First-principles data

| Formula | Symmetry | Case | Method | Remark | Result |
|---|---|---|---|---|---|
| rock-salt GaTe | Fm-3m | +2.25% biaxial strain in the (001) plane, other dimensions held | DFT (r2SCAN) | - | lowest Γ-point phonon frequency excluding acoustic modes (imaginary reported as negative) 25.83 1/cm |
| Ti3SrBa2O9 | Cmm2 | - | r2SCAN + spin-orbit coupling | - | spin splitting of the valence band 0.00 meV; conduction-band spin splitting 0.00 meV |
| RuK2I6 | Fm-3m | - | MACE-MPA-0 (machine-learned potential) | - | longitudinal sound velocity vl (polycrystalline) 1.702 km s⁻¹; isotropic aggregate VS 0.719 km s⁻¹; elastic-constant Debye temperature TD 70.40 K |
| SnNi12Mn3 | P4/mmm | - | DFT (r2SCAN) | - | number of electrons in occupied 3d states per Mn atom 5.7; occupied Mn 3d band center relative to the Fermi level -2.56 eV; number of electrons in occupied 3d states per Ni atom 8.8; occupied Ni 3d band center relative to the Fermi level -2.08 eV; number of electrons in occupied 5s states per Sn atom 1.5; occupied Sn 5s band center relative to the Fermi level -8.72 eV |
| Hf5Te4 | I4/m | - | DFT (r2SCAN) | - | unscreened plasma frequency 2.65 eV; RMS Fermi velocity 3.29 ×10⁵ m/s; ρλ 24.4 ×10⁻¹⁶ Ω m²; lowest plasma frequency ωp 2.65 eV; Drude plasma energy (maximum over directions) 2.66 eV; figure of merit ρλ along the optimal transport axis 23.9 ×10⁻¹⁶ Ω m² |
| YHfRh2 | P4/mmm | (001) surface, ending in half a plane of Y over Rh | DFT (r2SCAN) | - | change in distance of the outermost Y atoms from the slab midplane on relaxation -0.34 angstrom |
| chalcopyrite NaPN2 | I-42d | - | DFT (r2SCAN) | signs depend on the cell's orientation | lattice-mediated part of the Pockels coefficient r41 -0.06 pm/V; lattice-mediated part of the Pockels coefficient r63 0.63 pm/V |
| Sc12MgNi6 | Im-3 | - | DFT (r2SCAN) | - | Fermi-level DOS projected onto Sc 3d orbitals (per eV per Sc atom) 1.32; Fermi-level DOS projected onto Ni 3d orbitals (per eV per Ni atom) 0.45 |
| Ag3Ga8Al2 | C2/m | - | DFT (r2SCAN) | - | number of electrons in occupied 4d states per Ag atom 9.7; occupied Ag 4d band center relative to the Fermi level -5.53 eV; number of electrons in occupied 4s states per Ga atom 1.2; occupied Ga 4s band center relative to the Fermi level -6.12 eV; number of electrons in occupied 4p states per Ga atom 2.1; occupied Ga 4p band center relative to the Fermi level -3.91 eV |
| InDy3S6(010) surface | Pnnm | top layer Dy, then S and S | DFT (r2SCAN) | - | change in distance of the outermost Dy atoms from the slab midplane on relaxation -0.55 angstrom |
| Li3GdB2O6 | P21/c | - | DFT (r2SCAN) | - | total magnetic moment per atom 0.0 μ_B/atom |
| HgAg2SiSe2S2 | C2 | - | DFT (r2SCAN) | - | optical dielectric constant calculated with r2SCAN 7.65 |
| BiIn2Au7 | Cmmm | - | DFT (r2SCAN) | - | real relative permittivity (n² − k²) at 633 nm -15; imaginary part of the dielectric function at 633 nm 19 |
| ZnCu2GeSe2S2 | Fmm2 | - | r2SCAN shifted to the HSE06 gap | - | calculated E_onset − Eg 0.07 eV; direct absorption edge (α = 10 μm⁻¹) 2.04 eV; α at 589 nm (direct transitions only) 13 per μm; ideal solar cell efficiency η (thickness L = 0.5 μm, direct absorption) 30.8 % |
| ZnN4H8Cl2 | C2/m | - | HSE06 with spin-orbit coupling | - | Eg,dir − Eg (HSE06+SOC) 0.19 eV; HSE06 band gap reduction due to spin-orbit coupling 0.00 eV |
| TmCsS2 | R-3m | sulfur self-interstitial (S_i), in the growth that favours it most | r2SCAN+rVV10 with HSE06 band edges | further charges may be stable | defect formation energy E^f for a mid-gap Fermi level 1.54 eV |
| Al2CuPt2MnTi2 | P-4m2 | - | rev-vdW-DF2 | - | formation energy -0.7 eV/atom |
| Ir3CoFe | R3m | - | r2SCAN + spin-orbit coupling | - | magnetocrystalline anisotropy constant 8.11 MJ/m³; magnetocrystalline anisotropy (MCA) 1.7 meV per magnetic atom; spin part of the magnetisation 0.15 T |
| InSc3O6 | R-3 | - | hybrid DFT (HSE06) | - | calculated bandgap energy 5.6 eV |
| NbO(PO4) (niobium oxyphosphate) | C2/m | - | DFT (r2SCAN) | - | calculated bandgap energy 3.5 eV |
| ZnLa6Sb2 | P-62m | neutral zinc monovacancy (V_Zn), Zn-rich | r2SCAN+rVV10 | - | unrelaxed E_form 1.69 eV |
| BaTaF7 | Pa-3 | - | DFT (r2SCAN) | without LO-TO splitting | top zone-centre optical mode 649 1/cm |
| Nb5Te4 | I4/m | - | DFT (r2SCAN) | - | average net Bader charge per Nb atom 0.73 e; average net Bader charge per Te atom -0.91 e |
| FePd9Sb2 | P4/mmm | 121Sb Mössbauer spectrum | DFT (r2SCAN) | - | Sb Mössbauer shift δ (w.r.t. InSb) 0.61 mm/s; quadrupole coupling eQV_zz at the Sb site -0.29 mm/s; principal component of the electric field gradient at the antimony site 0.66 ×10²¹ V/m²; quadrupole asymmetry parameter for antimony 0.00 |